First-principles data

Within r2SCAN meta-GGA, Cu₃SbTe₄ (I4̄2m, tetragonal) is found to have a volume of the unit cell (Z = 2) of 446.4 Å³. ordered Zr₁.₅Ti₀.₅CPb (P3m1, trigonal) was studied in r2SCAN meta-GGA, where its volume of the unit cell equals 143.3 Å³ and its number of atoms in the cell equals 8. cadmium zinc sulfide (CdZn₂S₃) (I4̄m2, tetragonal) was studied in PET-OMAD-S (machine-learned potential), where its volume of the unit cell equals 251.2 Å³ and its number of atoms in the cell equals 12. barium silver silicide (BaAgSi₃) (I4mm, tetragonal) was studied in OFR2, where its volume of the unit cell equals 205.4 Å³, its number of atoms in the cell equals 10 and its volume per atom equals 20.54 Å³. Within r2SCAN+rVV10, ordered SnTe₀.₂₅Se₀.₅S₀.₂₅ (P2/m, monoclinic) is found to have a volume of the unit cell (8 atoms) of 219.1 Å³. Within DFT (PBEsol), YP (Fm-3m) is found to have a volume of the unit cell of 175.9 Å³ and a number of atoms in the cell of 8. Within DFT (PBEsol), Cd₃Be₃SSe₅ (Cm, monoclinic) is found to have a volume of the unit cell (24 atoms) of 517.3 Å³. Within PBE+U, silver vanadium oxide (Ag₂V₉O₁₉) (C2/m, monoclinic) is found to have a volume of the unit cell of 719.4 Å³, a number of atoms in the cell of 60 and a volume per atom of 11.99 Å³. Within DFT (PBEsol), silver indium bismuth iodide (AgIn₂BiI₆) (R3, rhombohedral) is found to have a volume of the unit cell (hexagonal axes) of 1185 Å³, a number of formula units Z of 3 and a volume per atom of 39.51 Å³. cesium platinum carbide (Cs₂PtC₂) (P3̄m1, trigonal) was studied in CHGNet 0.3.0+D3(BJ) (machine-learned potential), where its volume of the unit cell (5 atoms) equals 141.6 Å³. Y3AlO6 (Cm) was studied in PET-OMAD-S (machine-learned potential), where its volume of the unit cell equals 277.4 Å³, its number of formula units Z equals 2 and its volume per atom equals 13.87 Å³. cesium rubidium cadmium phosphide (Cs₂Rb₂CdP₂) (R3̄m, rhombohedral) was studied in DFT (PBEsol), where its volume of the unit cell (hexagonal axes, Z = 3) equals 868.9 Å³. Within rev-vdW-DF2, Ag₅Br₂Cl₄ (R3̄m, rhombohedral) is found to have a volume of the unit cell (hexagonal axes) of 818.4 Å³ and a number of formula units Z of 3. strontium magnesium bismuth oxide (SrMgBi₄O₈) (Cm, monoclinic) was studied in MACE-MPA-0+D3(BJ) (machine-learned potential), where its volume of the unit cell (28 atoms) equals 483.0 Å³. AgCd2ScTe4 (R3m) was studied in r2SCAN meta-GGA, where its volume of the unit cell (hexagonal axes, 24 atoms) equals 774.0 Å³. Within DFT (PBEsol), BaYbCu₂Se₂F₂ (P4mm, tetragonal) is found to have a volume of the unit cell of 138.0 Å³ and a number of formula units Z of 1.